crystal	symmetry	system	experimental value	theory	remark	result
Sc6N	P-31m, no. 162	-	-	MS2	doubtful: it includes the strain energy of another functional's geometry	heat of formation -0.51 eV per atom
MgHfPdZn	F-43m, no. 216	-	-	r²SCAN	metallic, and in good metals electrons carry most of the heat	B/G 2.59; longitudinal sound velocity vL 4.42 km s⁻¹; transverse sound velocity 2.23 km s⁻¹; vm 2.50 km s⁻¹; ΘD 290 K; minimum phonon thermal conductivity 0.75 W m⁻¹ K⁻¹
Lu2Sn2O7	Fd-3m	electrons	-	r2SCAN with spin–orbit coupling	-	Seebeck coefficient α for a doping density of 1e+18/cm³ at 300 K -353 uV/K; Seebeck coefficient α for a doping density of 1e+19/cm³ at 300 K -168 uV/K; Seebeck coefficient α for a doping density of 1e+20/cm³ at 300 K -48 uV/K
LaScAgIn	F-43m, no. 216	-	-	r²SCAN	-	wavelength of the reflectance dip 600 nm; reflectance R(λ_dip) 40 %
AlB2	P6/mmm, no. 191	-	-	PBEsol with the coupling to phonons	-	Sommerfeld coefficient 1.26 mJ/(mol K²)
ZnTe	P63mc	Cu on Zn's site, site 2b at 1/3 2/3 0.12	-	r2SCAN+rVV10 with HSE06 band edges	further charges may be stable	number of unpaired spins in charge state 0 1; number of unpaired spins in charge state -1 0.00
Ba5Mg	P-62m, no. 189	-	-	r²SCAN	-	DOS within ~0.2 eV of EF 1.307 states/eV per atom; arithmetic mean of the Voigt and Reuss shear moduli 2.52 GPa; VRH Young's modulus 6.89 GPa; energy relative to the C2/m phase 51.89 meV per atom; Poisson's ratio from the Hill-averaged bulk and shear moduli 0.364
NaCl-type HfC	-	-	bulk modulus 241 GPa (298 K)	GGA-PBEsol	-	bulk modulus B 249 GPa
NaFeCl3	P21/m, no. 11	-	-	r2SCAN+U+rVV10 shifted to the HSE06 gap	-	static refractive index n(0) 1.76; optical dielectric constant 3.08; n at 589 nm 1.79; optical anisotropy Δn in the long-wavelength limit 0.060; double refraction for 589 nm light 0.069; Abbe number Vd 33
CoV2S6	C2/m, no. 12	at 600 kelvin	-	r2SCAN+rVV10	-	median group velocity vg of the heat carriers in the most thermally resistive direction 1.4 km s⁻¹; median phonon lifetime (heat-carrying modes, minimum-κ direction) 24 ps
Pt12Zn3Ge	P4/mmm, no. 123	-	-	r²SCAN	-	bare Drude plasma energy 4.54 eV; minimum unscreened ħω_p over polarizations 3.80 eV; plasmonic quality factor −ε1/ε2 at 633 nm 0.03; solar absorptance αs (opaque) 36 %; VLT (10 nm film) 13 %; width of the energy range where the principal components of Re ε differ in sign 0.00 eV
CuBO2	I-42d, no. 122	Ni on the Cu site (Ni_Cu)	-	HSE	-	transition level ε(0/+) measured from the VBM 0.96 eV; transition level ε(0/+) measured down from the CBM 1.94 eV
Na2Lu3(TeO3)4I3	P2/c, no. 13	-	-	r²SCAN	-	number of electrons in occupied 5p states per Te atom 2.0; barycentre of the filled part of the Te 5p band referenced to the valence band edge Ev -5.17 eV; number of electrons in occupied 5p states per I atom 5.5; barycentre of the filled part of the I 5p band referenced to the valence band edge Ev -1.49 eV; number of electrons in occupied 2p states per O atom 5.0; barycentre of the filled part of the O 2p band referenced to the valence band edge Ev -3.68 eV
ZrMoB3	Cmcm	-	-	r²SCAN	metallic, and in good metals electrons carry most of the heat	B/G 1.26; longitudinal sound velocity vL 8.92 km s⁻¹; transverse sound velocity 5.54 km s⁻¹; vm 6.11 km s⁻¹; ΘD 837 K; minimum phonon thermal conductivity 2.4 W m⁻¹ K⁻¹
BiNiSe	P213	-	-	PBEsol with spin–orbit coupling	-	Eliashberg coupling constant λ 0.32; relative contribution of the three lowest phonon branches to λ 12 %; Tc 0.00 K; anisotropic superconducting transition temperature 0.00 K; Sommerfeld constant γ including the electron-phonon factor (1 + λ) 5.4 mJ/(K² mol of formula units); total density of states at EF (spin up + spin down) 0.58 per eV per atom
BaSrZnAsSb	Pm, no. 6	-	-	MACE-MPA-0 (machine-learned potential)	-	bulk modulus B 30 GPa
α-GeTe	R3m	Te on Ge's site	-	r2SCAN+rVV10 with HSE06 band edges	further charges may be stable	transition level ε(+/2+) measured from the VBM 0.21 eV; transition level ε(+/2+) measured down from the CBM 0.52 eV; transition level ε(0/+) measured from the VBM 0.21 eV; transition level ε(0/+) measured down from the CBM 0.52 eV
CaCuMnGe2	I-4m2, no. 119	-	-	GGA-PBEsol	-	heat of formation -0.35 eV per atom
Zr3Pd3Sb4	I-43d, no. 220	-	-	r²SCAN	-	Sb NQCC (absolute value) 152 MHz; highest-frequency Sb NQR line 45.6 MHz
Li2Fe2NpO6	C2/m, no. 12	-	-	r2SCAN+U	-	atomic volume 11.3 Å^3/atom
Hf3GeB	Cmcm	-	-	r²SCAN	-	ħω_p 3.35 eV; root mean square (RMS) electron velocity on the Fermi surface 3.93 ×10⁵ m/s; bulk resistivity × electron mean free path 18.2 ×10⁻¹⁶ Ω m²; lowest plasma frequency ωp 2.60 eV; largest principal plasma frequency 4.45 eV; ρ0λ along the best axis 10.7 ×10⁻¹⁶ Ω m²
CaMg2As2	P-3m1	As vacancy	-	r2SCAN with HSE06 band edges	further charges may be stable	number of unpaired spins in charge state +2 1; number of unpaired spins in charge state +1 0.00
La8Ir4Ag	C2/m	-	-	r²SCAN	-	ħω_p 2.09 eV; root mean square (RMS) electron velocity on the Fermi surface 2.70 ×10⁵ m/s; bulk resistivity × electron mean free path 32.6 ×10⁻¹⁶ Ω m²; lowest plasma frequency ωp 1.90 eV; largest principal plasma frequency 2.24 eV; ρ0λ along the best axis 30.3 ×10⁻¹⁶ Ω m²
ordered Rb2CuSb0.5P0.5	Amm2, no. 38	-	-	r2SCAN+rVV10	-	Cu–P nearest-neighbor distance 2.20 Å; Cu–Sb nearest-neighbor distance 2.52 Å; shortest Rb–Rb bond length 3.40 Å; Rb–P nearest-neighbor distance 3.51 Å